Calculated properties

| formula | space group | case | theory | result |
|---|---|---|---|---|
| Cu12Ge3Si | P4/mmm | - | DFT-r2SCAN | formation energy relative to the convex hull 41 meV/atom; cohesive energy of the solid 3.92 eV/atom; total DOS at the Fermi energy 0.31 per eV per atom; unenhanced Sommerfeld coefficient γ 11.7 mJ/(mol K²); crystal density 8.58 g/cm3 |
| CdRh2Ba | R-3m | - | PBEsol+DMFT | Sommerfeld parameter γ 5.456 mJ/(mol K²) |
| InNb5 | P-62m | on the lattice of Zr5In | PBEsol+DMFT | Sommerfeld parameter γ 28.662 mJ/(mol K²) |
| Pm2PrCe3N6 | C2/m | - | DFT-r2SCAN | formation energy relative to the convex hull 0.0 meV/atom; total DOS at the Fermi energy 0.52 per eV per atom; unenhanced Sommerfeld coefficient γ 14.6 mJ/(mol K²); crystal density 7.82 g/cm3; net magnetization M excluding the 4f moments of praseodymium and promethium 0.00 μB per formula unit |